compound  space group  method  result
tetragonal La₅Sb₄S  I4/m  r²SCAN+rVV10  unit-cell volume (20 atoms) 658.8 Å³
Hg6Se4TeS  C222  Stillinger-Weber (force field)  unit-cell volume (24 atoms) 683.3 Å³
LuRuH  P4/mmm  r²SCAN+rVV10  unit-cell volume (3 atoms) 39.27 Å³
monoclinic BiCl₃  C2/m  PBE+D3(BJ)  unit-cell volume (16 atoms) 502.2 Å³; volume per atom 31.39 Å³
brookite (TiO₂)  -  Buckingham (force field)  unit-cell volume (Z = 8) 253.6 Å³; volume per atom 10.57 Å³
cubic RuO₄  -  r²SCAN+rVV10  unit-cell volume (Z = 8) 573.6 Å³
monoclinic Cu₂AsPO₇  Cm  r²SCAN+U  unit-cell volume (22 atoms) 253.9 Å³
monoclinic In₄Sn  C2/m  DFT (PBEsol)  unit-cell volume 257.3 Å³; number of atoms in the cell 10
monoclinic TiSi₅O₁₂  C2  r2SCAN meta-GGA  unit-cell volume 473.8 Å³; number of formula units Z 2
triclinic BaLaSbO₅  P1̄  r2SCAN meta-GGA  unit-cell volume (Z = 2) 247.7 Å³
orthorhombic In₂GaSb₃  Imm2  PET-OMat-S (machine-learned potential)  unit-cell volume (Z = 2) 411.2 Å³
hexagonal CaNi₂Ga  P6₃/mmc  PET-OMat-S (machine-learned potential)  unit-cell volume (Z = 2) 143.5 Å³
tetragonal LiBiOSe  P4/nmm  r²SCAN+D3(BJ)  unit-cell volume 139.3 Å³; number of formula units Z 2; volume per atom 17.41 Å³
trigonal GaAlAs₂  P3m1  r2SCAN meta-GGA  unit-cell volume 91.32 Å³; number of atoms in the cell 4
monoclinic La₂N₂S  C2/c  r2SCAN meta-GGA  unit-cell volume 382.6 Å³; number of formula units Z 4
Zn2SnSiAs4  I-42m  r²SCAN+rVV10  unit-cell volume (16 atoms) 367.4 Å³; volume per atom 22.96 Å³
orthorhombic LaSrSb₂As₂  Amm2  DFT (PBEsol)  unit-cell volume 324.7 Å³; number of atoms in the cell 12
half-Heusler TiCoSb  -  DFT (PBE)  unit-cell volume (Z = 4) 204.5 Å³; volume per atom 17.04 Å³
triclinic C₁₃H₉BrN₂  P1̄  r²SCAN+rVV10  unit-cell volume (Z = 2) 541.0 Å³
15R-ZnS  R3m  PET-MAD-S 1.6 (machine-learned potential)  unit-cell volume (hexagonal axes) 587.9 Å³; number of atoms in the cell 30; volume per atom 19.60 Å³
trigonal Na₃YBr₆  P3̄1c  r²SCAN+rVV10  unit-cell volume (Z = 2) 585.6 Å³; volume per atom 29.28 Å³
rhombohedral KCu₃O₂  R3̄m  DFT (PBE)  unit-cell volume (hexagonal axes, 18 atoms) 316.4 Å³
rhombohedral CuI  R3m  GFN1-xTB (tight binding)  unit-cell volume (hexagonal axes) 712.8 Å³; number of formula units Z 12
B2 YMg  Pm3̄m  r2SCAN meta-GGA  unit-cell volume (Z = 1) 55.44 Å³